Simulation summary

According to r2SCAN meta-GGA, Sr₂Pd₃AgSn₄ (space group P-4m2) has an energy of formation of -0.65 eV per atom.
According to r²SCAN+rVV10, C₂H₁₂Cl₄N₄O₂OsS₂ (space group P-4) has a mean Bader charge (Os) of 1.30 e, a mean Bader charge (C) of 1.16 e, a mean Bader charge (O) of -1.24 e, a mean Bader charge (N) of -1.31 e, a mean Bader charge (H) of 0.54 e and a mean Bader charge (S) of -0.03 e.
At the r2SCAN meta-GGA level, HoAsS (space group Pnma) (300 K) (remark: metallic, and in good metals electrons carry most of the heat; the lattice part leaves out scattering by electrons, so may be too high) shows a lattice thermal conductivity within one 100 nm grain (a) of 2.4 W/(m K), a lattice thermal conductivity within one 100 nm grain (b) of 8.9 W/(m K) and a lattice thermal conductivity within one 100 nm grain (c) of 8.0 W/(m K).
According to r²SCAN with HSE06 band edges, the V_S defect in Mg₂ZnSeS₂ (space group Cmc2₁) (under the most favorable growth conditions for the defect) has a formation energy with Fermi level at valence band top (charge +2) of -1.48 eV, a formation energy with Fermi level at valence band top (charge +1) of 0.62 eV, a formation energy with Fermi level at valence band top (charge 0) of 2.32 eV, a formation energy with Fermi level at valence band top (charge -1) of 6.01 eV and a formation energy with Fermi level at valence band top (charge -2) of 10.20 eV.
According to r2SCAN meta-GGA, Mg₂Pt₃O₈ (space group C2/m) has a bulk modulus of 138 GPa.
According to r2SCAN meta-GGA, Sc₃Zr₃FeBi₂ (space group P-62m) has a density of 7.04 g/cm³.
At the DFT (PBEsol) level, Rb₂K₂AgAuP₂ (space group C2) (1/1 superlattice) (remark: doubtful: two programs disagree under PBEsol) shows a hole mass (harmonic mean over directions) of 1.940 m_e.
According to r²SCAN+SOC, the V_Ge⁰ defect (4-fold site) in Ba₂Pd₄AuGe₃ (space group P-4m2) (30-atom supercell, referenced to the pure elements) (remark: doubtful: it includes the strain energy of another functional's geometry) has a defect formation energy of 0.43 eV.
At the r2SCAN meta-GGA level, MgTi2(PO4)3 (space group R-3c) shows an energy above hull of 9 meV/atom, a cohesive energy of 5.88 eV/atom and a density of 3.08 g/cm³.
At the r2SCAN meta-GGA level, Y₆In₂C (space group Fm-3m) shows a shear modulus of 43.9 GPa, a Young's modulus of 106 GPa, a Poisson ratio of 0.21, a density of 5.45 g/cm³, a hydrostatic bulk modulus of 60.3 GPa and a universal anisotropy index of 0.14.
According to r²SCAN+rVV10, FePtSe₄ (space group C2/m) has a calculated band gap with spin-orbit coupling of 0.00 eV.
According to r²SCAN+U, Ba₂Fe₃HP₆O₂₂ (space group P-1) has an elastic constant (C11) of 135 GPa, an elastic constant (C12) of 47.8 GPa, an elastic constant (C13) of 54.5 GPa, an elastic constant (C22) of 119 GPa, an elastic constant (C23) of 56.0 GPa and an elastic constant (C33) of 175 GPa.
According to HISS, RhAu (space group I4₁/amd) has a lowest optical phonon at the zone centre (negative if imaginary) of 127.0 cm⁻¹.
At the r²SCAN+rVV10 level, CsAgOsBr₆ (space group P312) shows a mean electron mass of 15.00 electron masses.
At the a search for hops corrected in HSE06 (with a learned potential, which alone relaxed some or all structures) level, CaGeN (space group P-3m1) (ion: Cu, by: interstitial, directions: 1) shows a migration barrier for interstitial Cu along the easiest path, by HSE06 of 1.243 eV.
According to HSE06+D3, Mg₂TeBr₂ (space group R3m) has a net moment of 0.00 μB per atom.
According to r2SCAN meta-GGA, La2Ni4GaSi3 (space group P4mm) (no spin) has a volume of 16.6 Å³ per atom.
At the r²SCAN+U level, MnSc₂CrO₆ (space group P2₁/c) (300 K) shows a frequency below which heat is carried (50%) of 86 cm-1 and a frequency below which heat is carried (90%) of 281 cm-1.
At the r2SCAN meta-GGA level, NaCu2AsS4 (space group I-42m) shows an electron mass (in the ab plane) of 0.67 m_e and an electron mass (along c) of 0.52 m_e.
At the r2SCAN meta-GGA level, Sr (space group Fm-3m) shows an energy of formation of 0.01 eV per atom.
At the HSE06 hybrid DFT level, the V_Be defect in BeZnSi₂P₄ (space group I-4) (remark: further charges may be stable) shows a transition level above valence band (+2/0) of 0.40 eV and a transition level below conduction band (+2/0) of 1.57 eV.
At the r²SCAN+rVV10 level, amorphous Ta-Nb-Ge-O (cation ratio Ta:Nb:Ge = 52:41:7) (remark: a learned potential made the glass) shows a density of 5.74 g/cm³.
According to r2SCAN meta-GGA, Ti₂PtSiGe (space group Immm) has a density of 8.551 g/cm³, a mean distance to the nearest neighbour of 2.467 Å, a lattice constant a of 7.657 Å, a lattice constant b of 8.909 Å and a lattice constant c of 8.917 Å.
At the DFT (PBEsol) level, AuScS₂ (space group R-3m) shows a volume of 22.1 Å³ per atom.
At the r2SCAN meta-GGA level, AgIn₄F₁₂ (space group I4/mmm) shows an electrons per atom (filled shells, Ag 4d) of 10, a band centre from the Fermi level (filled shells, Ag 4d) of -3.85 eV, an electrons per atom (filled shells, In 5s) of 0.6, a band centre from the Fermi level (filled shells, In 5s) of -7.79 eV, an electrons per atom (filled shells, In 5p) of 0.5 and a band centre from the Fermi level (filled shells, In 5p) of -7.78 eV.
At the r²SCAN+rVV10 level, the (100) surface of BaS3 (space group P-421m) (ending in S over BaS) shows a filled surface states above valence top of 0.35 eV and a tensile surface stress averaged over directions of 0.4 N/m.
According to r2SCAN meta-GGA, Ni₃ZnB (space group P6₃/mmc) has a plasma frequency of 4.40 eV, a rms Fermi velocity of 3.72 ×10⁵ m/s, a resistivity times mean free path of 10.1 ×10⁻¹⁶ Ω m², a lowest plasma frequency of 3.75 eV, a highest plasma frequency of 5.48 eV and a resistivity times mean free path along best axis of 7.07 ×10⁻¹⁶ Ω m².
According to r2SCAN meta-GGA, CuAl₂CrTi₂S₈ (space group Cm) has a log moment slope with log volume of 0.75 and a hydrostatic bulk modulus of 95.4 GPa.
According to r²SCAN+rVV10, Ti (0001)/Li₂O (111) (antifluorite type) (remark: this method failed a lab check: a work of adhesion's change between two substrates) has a work of separation of 1.15 J/m², a work of adhesion (at most twice the metal's surface energy) of 1.15 J/m² and a contact angle of 121 degrees.
According to SCAN+rVV10, the Nb_Ag defect in Ag (space group Fm-3m) (substitution level 1/27) (remark: doubtful) has a density of states within about 0.4 eV of the Fermi level of 0.434 states/eV per atom.
At the r²SCAN+rVV10 with HSE06 band edges level, cubic ZnS (110) grown on rhombohedral CaCN₂ (01-12) shows a valence offset (film less substrate) of 0.799 eV and a conduction offset (film less substrate) of -0.651 eV.
At the r²SCAN+rVV10 level, RbNa2Np3S8 (space group Cm) shows an electron density of states mass of 5.0 m_e, an effective density of conduction states at 300 K of 2.8e+20 per cm³, a distance to the next conduction band of its spin of 0.08 eV, a distance to the conduction bottom of the other spin of 1.06 eV, a hole mass of 6.1 m_e and a hole density of states mass of 5.5 m_e.